Simulation summary

## IrRh6Co (#123)
r2SCAN meta-GGA results
energy above the ground-state hull: 21 meV/atom
cohesive energy: 5.56 eV atom⁻¹
electronic DOS g(E_F): 0.98 per eV per atom
unenhanced Sommerfeld coefficient γ: 18.48 mJ/(mol K²)
density: 13.33 g/cm³
formation enthalpy with spin-orbit coupling: -0.002 eV atom⁻¹

## Au4Pt2Sr (#139)
r2SCAN meta-GGA results
energy above the ground-state hull: 57 meV/atom
cohesive energy: 4.24 eV atom⁻¹
electronic DOS g(E_F): 0.39 per eV per atom
unenhanced Sommerfeld coefficient γ: 6.44 mJ/(mol K²)
density: 15.72 g/cm³
formation enthalpy with spin-orbit coupling: -0.402 eV atom⁻¹

## Ca6Cu2Si7 (C2/m)
r2SCAN meta-GGA results
energy above the ground-state hull: 99 meV/atom
cohesive energy: 4.00 eV atom⁻¹
electronic DOS g(E_F): 0.29 per eV per atom
unenhanced Sommerfeld coefficient γ: 10.3 mJ/(mol K²)
density: 2.98 g/cm³

## CoSm2Ge2 (#12)
r2SCAN meta-GGA results
electronic DOS g(E_F): 0.54 per eV per atom
unenhanced Sommerfeld coefficient γ: 6.40 mJ/(mol K²)
density: 8.00 g/cm³
net moment of the non-4f electrons: 0.00 μB per formula unit

## cubic PbVO3 (Pm-3m), on the lattice of BaVO3
PBEsol+DMFT results
Sommerfeld coefficient: 9.275 mJ/(mol K²)

## ordered Sc3In0.25Al0.75 (#123)
r2SCAN meta-GGA results
energy above the ground-state hull: 31 meV/atom
cohesive energy: 4.13 eV atom⁻¹
electronic DOS g(E_F): 0.72 per eV per atom
unenhanced Sommerfeld coefficient γ: 6.76 mJ/(mol K²)
density: 3.43 g/cm³

## ordered Hf2.5Ti2.5Ge3 (#38)
r2SCAN meta-GGA results
energy above the ground-state hull: 2 meV/atom
cohesive energy: 5.70 eV atom⁻¹
electronic DOS g(E_F): 0.46 per eV per atom
unenhanced Sommerfeld coefficient γ: 8.64 mJ/(mol K²)
density: 9.39 g/cm³
formation enthalpy with spin-orbit coupling: -0.798 eV atom⁻¹

## Ru3TiO8 (#71)
r2SCAN meta-GGA results
V(300 K): 10.66 Å3/atom
theoretical density at a temperature of 300 K: 6.22 g/cm³
static-lattice bulk modulus: 253 GPa
K(T = 0 K): 247 GPa
K(T = 300 K): 245 GPa
heat capacity at constant pressure (T = 300 K): 226 J/(mol K)

## Sc2TaC2 (P-3m1)
r2SCAN, harmonic results
upper bound of the lowest-frequency phonon gap divided by its lower bound (r²SCAN calculation, 1 without a gap): 1.629
zero-point energy (r2SCAN): 66.9 meV/atom
r²SCAN-calculated S_vib at 298 K: 93.5 J/(mol K)

## Nb2Sn2O7 (#12)
a learned potential, harmonic, on a structure that the potential relaxed and DFT didn't results
MLIP ratio of the top to the bottom of the first phonon gap (1 if gapless): 1.09
MLIP zero-point energy E_ZPE: 59.5 meV/atom
MLIP vibrational entropy S_vib at 298 K: 270 J/(mol K)

## CaCd2In (Cmcm)
r2SCAN meta-GGA results
energy above the ground-state hull: 10 meV/atom
cohesive energy: 2.04 eV atom⁻¹
electronic DOS g(E_F): 0.30 per eV per atom
unenhanced Sommerfeld coefficient γ: 2.84 mJ/(mol K²)
density: 6.27 g/cm³

## Zn6Mg5Sr3 (#71)
r2SCAN meta-GGA results
energy above the ground-state hull: 25 meV/atom
cohesive energy: 1.79 eV atom⁻¹
electronic DOS g(E_F): 0.43 per eV per atom
unenhanced Sommerfeld coefficient γ: 14.1 mJ/(mol K²)
density: 3.88 g/cm³

## NbCo4Al (F-43m)
PBEsol+DMFT results
Sommerfeld coefficient: 25.056 mJ/(mol K²)

## Co3PtCu (R3m), at 2.5 GPa
PBEsol+DMFT results
Sommerfeld coefficient: 96.20 mJ/(mol K²)

## Ag6PtPd5 (#71)
r2SCAN meta-GGA results
energy above the ground-state hull: 30 meV/atom
cohesive energy: 3.66 eV atom⁻¹
electronic DOS g(E_F): 0.35 per eV per atom
unenhanced Sommerfeld coefficient γ: 10.0 mJ/(mol K²)
density: 11.87 g/cm³
formation enthalpy with spin-orbit coupling: -0.043 eV atom⁻¹

## CoRuSi (#129)
PBEsol+DMFT results
Sommerfeld coefficient: 13.923 mJ/(mol K²)